First-principles data

| Formula | Symmetry | Case | Theory | Remark | Result |
|---|---|---|---|---|---|
| hexagonal GaSr6N5 | P6_3/mcm, No. 193 | holes | r2SCAN + SOC | The undoped crystal's own electrons and holes change the coefficient by 10 μV/K or more up to 10¹⁹ per cm³ at 600 K and up to 10²⁰ at 900 K, and the second set's often at heavier doping and lower temperature too. Those values, of which some even have their sign reversed, hang on the gap, and on giving electrons and holes the same relaxation time. r2SCAN usually makes a gap too narrow. HSE06 gives these bands a gap of 1.17 eV | Seebeck coefficient at 300 K (doping 1e+18 per cm³) 603 μV/K; Seebeck coefficient at 300 K (doping 1e+19 per cm³) 405 μV/K; Seebeck coefficient at 300 K (doping 1e+20 per cm³) 215 μV/K; Seebeck coefficient at 300 K (doping 1e+21 per cm³) 73 μV/K |
| monoclinic Hf3SiO8 | C2, No. 5 | - | DFT-r2SCAN | - | calculated band gap 5.16 eV |
| tetragonal GaZnPt | P4_2/mmc, No. 131 | - | DFT-r2SCAN | - | states at the Fermi level 0.37 per eV per atom |
| CaVO2 | C2/m | - | r2SCAN+U | - | density 4.36 g/cm³; energy above competing phases 50 meV/atom |
| monoclinic SbSe2 | C2/m, No. 12 | (11-2) surface plane, outermost layer SbSe2, subsurface SbSe2 | r2SCAN+rVV10 | - | outer atoms move out from slab middle (Sb) -0.15 Å |
| monoclinic YLiI4 | P2/m, No. 10 | sheet, 1-layer-thick film | HSE06+D3 | - | cleavage energy 0.12 J/m2 |
| monoclinic TaHfSeTe3 | Pm, No. 6 | - | r2SCAN+rVV10 | - | mean distance from the Ta site to its 6 nearest neighbours 2.776 Å |
| triclinic Al2Be2Si2P3N3 | P1, No. 1 | - | DFT-r2SCAN | - | mean electron effective mass 0.46 m_e |
| BiGa2AlN4 | I-4 | - | SCAN | - | calculated band gap 0.64 eV |
| monoclinic PuCeTl2S4 | P2/m, No. 10 | - | r2SCAN+rVV10 | - | energy above hull 1 meV/atom; cohesive energy 4.73 eV/atom; density 6.94 g/cm³; formation energy with spin-orbit coupling -1.548 eV/atom |
| paraelectric antimony sulphoiodide | - | electrons | HSE06 + SOC | - | Seebeck coefficient at 300 K (doping 1e+18 per cm³) -527 μV/K; Seebeck coefficient at 300 K (doping 1e+19 per cm³) -330 μV/K; Seebeck coefficient at 300 K (doping 1e+20 per cm³) -142 μV/K; Seebeck coefficient at 300 K (doping 1e+21 per cm³) -23 μV/K |
| PdPtSe2 | P-4m2 | - | DFT-r2SCAN | - | electrons per atom (filled shells, Pd 4d) 9.0; band centre from the Fermi level (filled shells, Pd 4d) -2.38 eV; electrons per atom (filled shells, Pt 5d) 8.8; band centre from the Fermi level (filled shells, Pt 5d) -2.44 eV; electrons per atom (filled shells, Se 4p) 4.3; band centre from the Fermi level (filled shells, Se 4p) -3.66 eV |
| tetragonal AuAgSc2 | P4/mmm, No. 123 | - | DFT-r2SCAN | - | states at Fermi level with spin-orbit coupling 0.68 per eV per atom |
| ZnH12TeO9 | R3 | - | G0W0+BSE | - | binding energy of the lowest direct exciton 1.610 eV; energy of the lowest bright exciton 5.604 eV; refractive index at 589 nm with excitons 1.696 |
| MnPd6Bi | P4/mmm | - | r2SCAN+rVV10 | - | density 11.86 g/cm³; energy above competing phases 1 meV/atom; cohesive energy 4.40 eV/atom; states at Fermi level 0.56 per eV per atom |
| tetragonal ZnSiAs2(101) grown on tetragonal ZnSnP2(101), fit 2 | - | - | r2SCAN+rVV10 | - | work of separation 1.91 J/m²; shortest distance across 2.27 Å; interface dipole -0.02 eV |
| orthorhombic MoTiAs2 | Pmc2_1, No. 26 | [001] axis strained by +2%, remaining dimensions unchanged | DFT-PBEsol | - | density of states within about 0.2 eV of the Fermi level 0.464 states/eV per atom; energy relative to the unstrained cell 4.574 meV/atom; uniaxial stress, positive in tension 4.595 GPa |
| triclinic C9H10N2S | P-1, No. 2 | - | r2SCAN+rVV10 | - | electron mass (at 3° from [011]) 1.3 m_e; electron mass (at 16° from the normal to the bc plane) 2.9 m_e; electron mass (at 21° from [01−1]) 11 m_e |
| K2ScCrS4 | P2/m | - | DFT-r2SCAN | - | net magnetic moment 0.00 μB/atom |
| TlHg3Cd3GeAs3Se12 | R3 | - | r2SCAN+rVV10 | - | formation energy -0.34 eV/atom |
| monoclinic Ga2TeS2 | Cc, No. 9 | - | DFT-r2SCAN | - | formation energy -0.62 eV/atom |
| cubic Ni4MgNdH7 | F-43m, No. 216 | - | DFT-r2SCAN | - | unscreened plasma energy of free electrons 1.91 eV; sunlight absorbed by an opaque piece 57 %; daylight through a 10 nm film 48 %; mean interband ε2 from 800 to 2500 nm 18 |
| baddeleyite-type titanium(IV) oxide | P2_1/c, No. 14 | V_Ti, growth conditions most conducive to defect formation | r2SCAN with HSE06 band edges | further charges may be stable | formation energy with Fermi level in mid gap 4.25 eV |
| Cu3AsS4 | P-43m | +2% biaxial strain in the (111) plane | DFT-r2SCAN | - | lowest optical phonon at the zone centre (negative if imaginary) 76.72 cm⁻¹ |